r2SCAN with HSE06 band edges gives the LaPt2/GaAs (110) contact (remark: this method failed its lab check) an n-type SBH of 0.49 eV and a p-type SBH of 0.74 eV.
HSE06 gives PuCrAcO6 in P-31c a calculated Eg^dir of 1.98 eV.